Q: What does GFN1-xTB (tight binding) give for SiSn [R3̄m, no. 166]?
A: The cell volume V (hexagonal axes, 12 atoms) is 317.8 Å³ and the volume per atom is 26.48 Å³.

Task: estimate the DFT (PBEsol) result for SrNb₂Pt₂ [I4/mmm, no. 139].
Answer: cell volume V (10 atoms) 212.0 Å³

Q: What does HSE06 hybrid DFT give for CdPbO₃ [R3̄, no. 148]?
A: The cell volume V (hexagonal axes, Z = 6) is 417.5 Å³.

Task: estimate the r2SCAN meta-GGA result for VNiAs [Pnma, no. 62].
Answer: cell volume V 158.8 Å³ and number of formula units Z 4

Task: estimate the r2SCAN+rVV10 result for La₂ZnP [Cmcm, no. 63].
Answer: cell volume V 448.3 Å³, number of formula units Z 4 and volume per atom 28.02 Å³

Task: estimate the DFT (PBE) result for zinc-blende HgTe.
Answer: cell volume V 293.3 Å³, number of atoms in the cell 8 and volume per atom 36.66 Å³

Q: What does rev-vdW-DF2 give for NbWTe4 [P-6m2]?
A: The cell volume V (Z = 1) is 156.0 Å³.

Task: estimate the DFT (PBE) result for HfSnO₄ [P2₁/c, no. 14].
Answer: cell volume V (Z = 2) 155.1 Å³